* Zr2BaF10 [C2/c]: r2SCAN meta-GGA bulk modulus B_0 39 GPa
* CdCa2SO6 [R-3]: r2SCAN+D3(BJ) harmonic mean of the directional hole effective masses 2.499 mₑ
* Sc2GeO2 [I4/mmm]: r2SCAN meta-GGA atomic volume 15.9 A^3/atom
* Sc4FeCo [P4/mmm]: r2SCAN meta-GGA stiffness coefficient c11 136 GPa, stiffness coefficient c12 38.5 GPa, stiffness coefficient c13 43.8 GPa, stiffness coefficient c33 103 GPa, stiffness coefficient c44 41.4 GPa, stiffness coefficient c66 35.1 GPa
* Sc3Rh2In3 [P-62m]: MS2 DOS within ~0.2 eV of E_F 0.643 states/eV per atom
* W3Ce2O12 [C2/c]: r2SCAN+U electron occupation of the 5d subshell per cerium atom 1.0, occupied Ce 5d band centre relative to the VBM -5.55 eV, electron occupation of the 4f subshell per cerium atom 1.2, occupied Ce 4f band centre relative to the VBM -0.28 eV, electron occupation of the 5d subshell per tungsten atom 3.0, occupied W 5d band centre relative to the VBM -6.33 eV
* A-lanthanum oxide, N–Sr defect pair (N_O–Sr_La): PBE0 (remark: the host may rearrange around N_O–Sr_La(+4); N_O–Sr_La(+4) may not be converged) (+4/+3) charge transition level above the VBM 1.85 eV
* Sr3SbAs [Pmmn]: r2SCAN+rVV10 E_above_hull 6 meV atom⁻¹, cohesion energy 3.64 eV atom⁻¹, theoretical density 4.34 g cm⁻³, formation energy E_f calculated with spin–orbit coupling (SOC) -1.301 eV atom⁻¹
* TiWS2Te2 [P-6m2], +2% uniaxial strain along [11-20], other dimensions held: DFT-LDA net magnetization 0.03 μB/atom
* Ti2NdLiO6 [Pmc2_1], neutral O vacancy defect: r2SCAN meta-GGA (remark: 4f moments left out) vacancy-induced change in total magnetic moment 0.00 μB
* C5H5N5O [P21/c]: r2SCAN+rVV10 hole effective mass m_h* at 4° from [100] 1.6 mₑ, hole mass 4° off the ab-plane normal 15 mₑ, m*_h,b 19 mₑ
* Zn3Ag2F8 [C2/m], Ag vacancy defect: HSE06 hybrid DFT (remark: further charges may be stable) (0/-1) charge transition level above the VBM 0.64 eV, (0/-1) charge transition level below the CBM 2.96 eV
* Ca3MoO6 [C2/m]: r2SCAN shifted to the HSE06 gap static index of refraction (electronic only) 2.12, high-frequency relative permittivity 4.50, real refractive index (589 nm) 2.21, Δn (long-wavelength limit) 0.050, birefringence value (Δn) at λ = 589 nm 0.064, constringence 17
* manganese dihydrogen diphosphate [C2/c]: r2SCAN+U stiffness coefficient c46 6.3 GPa
* IrSrLiH6 [F-43m]: DFT-LDA lowest optical-branch frequency at the BZ center (negative for an imaginary mode) 136.9 cm⁻¹
* HfY5N5 [C2/m]: r2SCAN meta-GGA theoretical density 6.80 g cm⁻³, formation energy with respect to competing phases 76 meV atom⁻¹, cohesion energy 6.37 eV atom⁻¹, DOS at E_F 0.27 per eV per atom
* Ga4Zn5Mg2 [Immm]: r2SCAN meta-GGA electron occupation of the 3d subshell per zinc atom 10, occupied Zn 3d band centre relative to E_F -7.95 eV, electron occupation of the 4s subshell per gallium atom 1.4, occupied Ga 4s band centre relative to E_F -6.41 eV, electron occupation of the 4p subshell per gallium atom 2.9, occupied Ga 4p band centre relative to E_F -3.64 eV
* NbMnTl6S8 [P-43m]: r2SCAN+rVV10 μ_0M_s 0.054 T
* foordite (tin niobate): r2SCAN meta-GGA ΔE_f -2.59 eV atom⁻¹
* NbTi3Ge5Si3 [P2], neutral antisite Nb on the Ge sublattice (next to 8 Ge, 2 Nb, 1 Si and 3 Ti), vs. pure elements, 36 atoms/cell: r2SCAN meta-GGA formation energy E_f 1.27 eV
* amorphous Y2O3/SiO2-doped HfO2 (9.9 mol% Y2O3 and 6.6 mol% SiO2): r2SCAN with HSE06's shift (remark: a learned potential made the glass) theoretical Tauc band gap 5.628 eV, optical constant n at 633 nm 2.042
* Fe7Hf2 [C2/m]: r2SCAN meta-GGA modulus of elasticity in shear 72 GPa
* W2B(101) [I4/mcm]/La(0001) [P6_3/mmc]: r2SCAN+rVV10 work of separation 3.39 J/m2, minimum distance across the interface d_min 2.64 Å, ΔΦ (film relative to the substrate) 1.14 eV
* Sc3LaNa4Se8 [R-3m]: r2SCAN meta-GGA atomic volume 24.5 A^3/atom
* YMg2Ti3S8 [R-3m]: r2SCAN meta-GGA first-neighbor distance r(Mg–S) 2.44 Å, first-neighbor distance r(Ti–S) 2.51 Å, first-neighbor distance r(Y–S) 2.69 Å
* NiAs-type aluminum arsenide: r2SCAN meta-GGA ΔE_f -0.31 eV atom⁻¹; vs measured: AlAs (zincblende, F-43m): formation enthalpy -116.3 kJ/mol (300 K)
* Dy3Se4 [I-43d]: r2SCAN meta-GGA CIELAB lightness 52, a* coordinate in CIELAB color space 6, b* coordinate in CIELAB colour space -10, CIELAB chroma 12
* CrB6H16 [P-1]: r2SCAN+rVV10 F_vib(50 K) 206 meV atom⁻¹, F_vib(100 K) 205 meV atom⁻¹, F_vib(200 K) 201 meV atom⁻¹, F_vib(298 K) 194 meV atom⁻¹, F_vib(600 K) 153 meV atom⁻¹, F_vib(1000 K) 63 meV atom⁻¹
* Tb3ONSe2 [C2/m], Er-on-Tb substitution, on the 4i (0.39, 0, 0.06) site: r2SCAN with HSE06 band edges (remark: 4f levels left out) (+1/0) charge transition level above the VBM 0.00 eV, (+1/0) charge transition level below the CBM 2.93 eV
* cubic Laves phase Rh2Sr: r2SCAN meta-GGA average QTAIM atomic volume of Sr 16.5 Å3, average QTAIM atomic volume of Rh 20.2 Å3
* AuPtNb2 [Cmmm]: r2SCAN meta-GGA reflectivity (450 nm) 51 %, reflectivity (550 nm) 58 %, reflectivity (633 nm) 65 %, reflectivity (650 nm) 65 %
* LuHOSe [P21/m]: r2SCAN meta-GGA atomic volume 15.9 A^3/atom